Calculated properties

At the DFT (r2SCAN) level, Sc4N [C2/c] shows a Sc–N nearest-neighbor distance of 2.19 Å.
At the r2SCAN+rVV10 level, BaLaCuTe3 [Pnma] shows a Cu–Te nearest-neighbor distance of 2.64 Å, a La–Te nearest-neighbor distance of 3.15 Å and a Ba–Te nearest-neighbor distance of 3.49 Å.
At the DFT (r2SCAN) level, Ti3CoC [Cmcm] shows a Ti–C nearest-neighbor distance of 2.11 Å and a Ti–Co nearest-neighbor distance of 2.46 Å.
At the DFT (r2SCAN) level, Ca3Al2As4 [C2/c] shows an Al–As nearest-neighbor distance of 2.44 Å and a Ca–As nearest-neighbor distance of 2.90 Å.
At the DFT (r2SCAN) level, Sc6RhZn2 [Immm] shows a shortest Zn–Zn bond length of 2.35 Å, a Sc–Rh nearest-neighbor distance of 2.67 Å and a Sc–Zn nearest-neighbor distance of 2.70 Å.
According to r2SCAN+rVV10, celecoxib form III (C17H14F3N3O2S) has an O–S nearest-neighbor distance of 1.44 Å.
At the r2SCAN+rVV10 level, Li(NH3)I [Cmc21] shows a N–H nearest-neighbor distance of 1.02 Å, a Li–N nearest-neighbor distance of 2.00 Å and a Li–I nearest-neighbor distance of 2.79 Å.
According to DFT (r2SCAN), HfPd14Cu [P4/mmm] has a Pd–Cu nearest-neighbor distance of 2.74 Å, a shortest Pd–Pd bond length of 2.74 Å and a Hf–Pd nearest-neighbor distance of 2.75 Å.
According to DFT (r2SCAN), Sc3P2S [P-3m1] has a Sc–P nearest-neighbor distance of 2.59 Å and a Sc–S nearest-neighbor distance of 2.69 Å.
According to r2SCAN+U, CuNiTeO6 [P4_2nm] has a Ni–O nearest-neighbor distance of 1.92 Å, a Te–O nearest-neighbor distance of 1.92 Å and a Cu–O nearest-neighbor distance of 1.96 Å.
At the DFT (r2SCAN) level, TaMn2 [Fd-3m] shows a shortest Mn–Mn bond length of 2.44 Å and a Ta–Mn nearest-neighbor distance of 2.87 Å.
At the r2SCAN+rVV10 level, Ag3TeSe [R-3m] shows an Ag–Se nearest-neighbor distance of 2.47 Å and an Ag–Te nearest-neighbor distance of 2.61 Å.
According to DFT (r2SCAN), LaNbRu [P4/nmm] has a Nb–Ru nearest-neighbor distance of 2.58 Å and a La–Ru nearest-neighbor distance of 3.01 Å.
At the DFT (r2SCAN) level, Ti4ZnGa3 [Fmmm] shows a Ti–Ga nearest-neighbor distance of 2.77 Å and a Zn–Ga nearest-neighbor distance of 2.78 Å.
According to DFT (r2SCAN), La2Si [C2/m] has a shortest Si–Si bond length of 2.44 Å and a La–Si nearest-neighbor distance of 3.11 Å.
At the DFT (r2SCAN) level, Pu(BH4)2 [R-3m] shows a B–H nearest-neighbor distance of 1.20 Å and a Pu–H nearest-neighbor distance of 2.40 Å.